Computed values

| Formula | Symmetry | Method | Log moment slope with log volume | Hydrostatic bulk modulus [GPa] |
|---|---|---|---|---|
| Fe$_{4}$Pt$_{5}$Ag | P4/mmm | r2SCAN meta-GGA | 0.39 | 202 |